perovskite YGaO3 (space group Pnma), vacancy on the Ga sublattice (V_Ga); r2SCAN with HSE06 band edges (remark: further charges may be stable); no. of unpaired e⁻ (charge +1) 0.00; no. of unpaired e⁻ (charge -2) 1; no. of unpaired e⁻ (charge -3) 0.00
triclinic ScPSe3S (space group P-1), interstitial Se (Se_i); r2SCAN+rVV10 with HSE06 band edges (remark: further charges may be stable); no. of unpaired e⁻ (charge +2) 0.00; no. of unpaired e⁻ (charge +1) 1; no. of unpaired e⁻ (charge 0) 0.00
orthorhombic Na2CuH3 (space group Cmce), Na-site Ca (Ca_Na), on the 8f position with (x, y, z) = (0, 0.15, 0.57); r2SCAN with HSE06 band edges; no. of unpaired e⁻ (charge +1) 0.00; no. of unpaired e⁻ (charge 0) 1; no. of unpaired e⁻ (charge -1) 0.00
cubic In2Ge2O7, Ge-on-In antisite defect (Ge_In); r2SCAN with HSE06 band edges (remark: further charges may be stable); no. of unpaired e⁻ (charge +1) 0.00; no. of unpaired e⁻ (charge 0) 1
monoclinic Cu2InGaTe2Se2 (space group C2), Cu-site Co (Co_Cu), Wyckoff position 2b at (0, 0.27, 0.5); r2SCAN+rVV10 with HSE06 band edges (remark: further charges may be stable); no. of unpaired e⁻ (charge +1) 3; no. of unpaired e⁻ (charge 0) 2
Al2AsP (space group P-4m2), Al vacancy; r2SCAN with HSE06 band edges (remark: further charges may be stable); no. of unpaired e⁻ (charge +3) 0.00; no. of unpaired e⁻ (charge +1) 0.00; no. of unpaired e⁻ (charge -1) 2; no. of unpaired e⁻ (charge -2) 1
triclinic C8H14ClGaN6S2 (space group P-1), vacancy on the Ga sublattice (V_Ga); r2SCAN+rVV10 with HSE06 band edges; no. of unpaired e⁻ (charge 0) 1; no. of unpaired e⁻ (charge -1) 0.00
monoclinic Ge2TeSe (space group Pm), Ge-site Co (Co_Ge), Wyckoff position 1b at (0.46, 0.5, 0.47); r2SCAN+rVV10 with HSE06 band edges (remark: further charges may be stable); no. of unpaired e⁻ (charge -1) 2
Mg5CdO6 (space group C2/m), Cd vacancy; r2SCAN with HSE06 band edges (remark: further charges may be stable); no. of unpaired e⁻ (charge -1) 1; no. of unpaired e⁻ (charge -2) 0.00
cubic Mg3ZnSe4 (space group P-43m), Mg-site Li (Li_Mg); r2SCAN+rVV10 with HSE06 band edges (remark: further charges may be stable); no. of unpaired e⁻ (charge 0) 1; no. of unpaired e⁻ (charge -1) 0.00
Ca7NbSi4O17F (space group Pc), O vacancy, site 2a at 0.64 0.27 0.18; r2SCAN with HSE06 band edges (remark: further charges may be stable); no. of unpaired e⁻ (charge +2) 0.00; no. of unpaired e⁻ (charge +1) 1
rhombohedral Ag2Ta4O11 (space group R-3c), Ta-site Ti (Ti_Ta), site multiplicity 18, Wyckoff letter e, coordinates 0.36 0 0.25; r2SCAN with HSE06 band edges (remark: further charges may be stable); no. of unpaired e⁻ (charge 0) 1; no. of unpaired e⁻ (charge -1) 0.00